Calculations on Ti<sub>4</sub>CoNi in F-43m, No. 216 with r2SCAN yield a Young's modulus of 128 GPa, a Poisson ratio of 0.36, a density of 5.83 g/cm³, a hydrostatic bulk modulus of 154 GPa, a bulk over shear modulus of 3.29 and a longitudinal sound speed of 6.09 km/s.